Calculated properties

orthorhombic V12Sn3As (Pmmm) / r2SCAN / largest sphere-integrated spin magnetic moment: 1.12 μ_B / relative energy of the lowest-lying non-altermagnetic spin structure (lowest altermagnet taken as zero): -11 meV per magnetic atom